Calculated properties

r2SCAN+U predicts that Ca2ScMoO6 (space group P21/c, monoclinic) has a phonon entropy at 50 K of 7 J/(mol K), a phonon entropy at 100 K of 40 J/(mol K), a phonon entropy at 200 K of 121 J/(mol K), a phonon entropy at 298 K of 192 J/(mol K), a phonon entropy at 600 K of 344 J/(mol K) and a phonon entropy at 1000 K of 466 J/(mol K). r2SCAN+rVV10 predicts that La3MgN (space group Pmmm) has an energy above the hull (EAH) of 64 meV/atom, a cohesive energy (E_coh) of 4.53 eV atom⁻¹, a N(E_F) of 0.98 per eV per atom, a band-structure Sommerfeld coefficient γ_band of 11.55 mJ/(mol K²) and a mass per unit volume of 5.45 g/cm³. DFT (r2SCAN) predicts that CrMn2Pt (space group I4/mmm, tetragonal) has an energy above the hull (EAH) of 0.0 meV/atom, a cohesive energy (E_coh) of 4.35 eV atom⁻¹, a N(E_F) of 0.41 per eV per atom, a band-structure Sommerfeld coefficient γ_band of 3.88 mJ/(mol K²), a mass per unit volume of 10.13 g/cm³ and a heat of formation with spin-orbit effects included of -0.436 eV atom⁻¹. r2SCAN+U predicts that Sr3CoTi2O9 (space group P-3m1, trigonal) has a constant-volume heat capacity (Cv, 50 K) of 44 J/(mol K), a constant-volume heat capacity (Cv, 100 K) of 129 J/(mol K), a constant-volume heat capacity (Cv, 200 K) of 243 J/(mol K), a constant-volume heat capacity (Cv, 298 K) of 298 J/(mol K), a constant-volume heat capacity (Cv, 600 K) of 351 J/(mol K) and a constant-volume heat capacity (Cv, 1000 K) of 366 J/(mol K).